First-principles data

When beryllium-doped GaAs with a dopant concentration of 10^18.5 cm⁻³, grown at 850 °C and anion share 0.75 is calculated with VASP (PBEsol with hybrid band edges) (remark: in holes, at the solubility limit), the log10 of the doping limit per cm³ is 20.15.
We ran HSE (33% exact exchange) defect energies in mass action on zinc-doped GaSb with a dopant concentration of 10^18.16 cm⁻³, grown at 400 °C and anion share 0.62 (remark: in holes, at the solubility limit) and found that its log10 of the doping limit per cm³ is 20.28.
When CdTe–ZnTe alloy (50% ZnTe) doped with P to 10^20 cm⁻³, grown at 1000 °C, anion share 0 and a hydrogen partial pressure of 10^0 bar, with a post-growth anneal at 400 °C is calculated with VASP (PBEsol with hybrid band edges) (remark: in holes, at the solubility limit), the log10 of the doping limit per cm³ is 18.94.
When cadmium-doped GaSe with a dopant concentration of 10^17 cm⁻³, grown at 750 °C and anion share 1 is calculated with VASP (PBEsol) (remark: in holes, at the solubility limit), the log10 of the doping limit per cm³ is 17.78.
We ran our DFT code (r2SCAN) on zinc-doped GaAs with a dopant concentration of 10^20.7 cm⁻³, grown at 1000 °C and anion share 0.68 (remark: in holes, at the solubility limit) and found that its log10 of the doping limit per cm³ is 20.82.
We ran VASP (PBEsol) on sodium-doped SnO with a dopant concentration of 10^19.55 cm⁻³, grown at 550 °C and anion share 1 (remark: in holes, at the solubility limit) and found that its log10 of the doping limit per cm³ is 19.46.
We ran HSE (33% exact exchange) defect energies in mass action on zinc-doped GaAs with a dopant concentration of 10^18 cm⁻³, grown at 520 °C and anion share 0.5 (remark: in holes, at the solubility limit) and found that its log10 of the doping limit per cm³ is 19.26.
We ran our DFT code (r2SCAN) on zinc-doped GaP with a dopant concentration of 10^17.24 cm⁻³, grown at 650 °C and anion share 0.5 (remark: in holes, at the solubility limit) and found that its log10 of the doping limit per cm³ is 19.69.
We ran our DFT code (r2SCAN) on CdTe-based alloy (CdSe fraction: 20%, dopant: As, doping level: 10^17.3/cm³, growth temp.: 600 °C, anion share: 0.5) (remark: in holes, at the solubility limit) and found that its log10 of the doping limit per cm³ is 17.85.
When cadmium-doped InSe with a dopant concentration of 10^17.6 cm⁻³, grown at 650 °C and anion share 0.9 is calculated with our DFT code (r2SCAN) (remark: in holes, at the solubility limit), the log10 of the doping limit per cm³ is 17.66.
When a crystal of CuInSe2 grown at anion share 0.8, copper share 1 and a temperature of 950 °C, with zinc doping of 10^20.3 per cm³ is calculated with VASP (PBEsol) (remark: in holes, at the solubility limit), the log10 of the doping limit per cm³ is 20.97.
We ran HSE (33% exchange) defect energies with mass action on lithium-doped CdTe with a dopant concentration of 10^18.3 cm⁻³, grown at 1000 °C and anion share 0.3 (remark: in holes, at the solubility limit) and found that its log10 of the doping limit per cm³ is 17.44.
When Ge:Ga,Sn grown at 900 °C with [Ga] = 10^20.45 cm⁻³ and [Sn] = 10^20.7 cm⁻³ is calculated with our DFT code (r2SCAN) (remark: in holes, at the solubility limit), the log10 of the doping limit per cm³ is 20.95.
When thallium-doped SnSe with a dopant concentration of 10^19.3 cm⁻³, grown at 490 °C and anion share 1 is calculated with VASP (PBEsol) (remark: in holes, at the solubility limit), the log10 of the doping limit per cm³ is 20.87.
We ran VASP (PBEsol) on as-grown Si:Ga (Ga concentration 10^20.63 cm⁻³, growth at 900 °C) (remark: in holes, at the solubility limit) and found that its log10 of the doping limit per cm³ is 19.88.
We ran VASP (PBEsol) on Al-doped 4H-SiC (10^18.6 cm⁻³) grown at 1600 °C with an anion share of 1 (remark: in holes, at the solubility limit) and found that its log10 of the doping limit per cm³ is 19.63.
We ran VASP (PBEsol with hybrid band edges) on Ga-doped (10^20 cm⁻³) SiGe with x_Ge = 5% and a growth temperature of 700 °C (remark: in holes, at the solubility limit) and found that its log10 of the doping limit per cm³ is 19.01.